Computed values

[r2SCAN, with independent particles] Sc₂SiSe (I4₁/amd): k_film(193 nm) = 1.70, film n at 193 nm = 1.82
[r2SCAN, with independent particles] Sc₁₂Ni₆Ge (Im3̄): k_film(193 nm) = 1.77, film n at 193 nm = 0.97